First-principles data

PET-OMat-S (machine-learned potential) run on Lu2Ir3Ga (space group R-3m) finished: volume = 17.6 Å³/atom
DFT-LDA run on SnGe4 (space group R3m) finished: volume = 24.0 Å³/atom
r2SCAN meta-GGA run on Sr2MgAg3Al4 (space group P-4m2) finished: volume = 22.6 Å³/atom
DFT (PBEsol) run on VMnIrNi (space group Pmmm), -1% uniaxial strain parallel to [100] (remark: doubtful) finished: volume = 12.0 Å³/atom
DFT (PBEsol) run on Au2In3 (space group P-3m1) finished: volume = 22.6 Å³/atom
HSE06 hybrid DFT run on TiGe (space group Cmcm) finished: volume = 17.7 Å³/atom
r2SCAN meta-GGA run on CoH (space group P63/mmc) finished: volume = 6.2 Å³/atom
r2SCAN meta-GGA run on Sc3PtZn (space group Cmcm) finished: volume = 19.3 Å³/atom
r²SCAN+rVV10 run on Zn0.867Cr0.133Te (space group F-43m), random alloy finished: volume = 28.4 Å³/atom
r2SCAN meta-GGA run on YRh6As4 (space group P-6m2) finished: volume = 15.5 Å³/atom
r2SCAN meta-GGA run on PmCmV2O8 (space group I-4m2) finished: volume = 14.2 Å³/atom
r2SCAN meta-GGA run on FrRb2TaO4 (space group I-42m), +1% (001) biaxial strain finished: volume = 24.1 Å³/atom
rev-vdW-DF2 run on In3GaTe3Se (space group Pm) finished: volume = 33.3 Å³/atom
r2SCAN meta-GGA run on Y4PtAsS2 (space group P2/m) finished: volume = 23.0 Å³/atom
r²SCAN+U run on Sr4Mo3O10 (space group Immm) finished: volume = 13.5 Å³/atom
SevenNet-0 (machine-learned potential) run on MnAs2 (space group Pnnm) finished: volume = 15.8 Å³/atom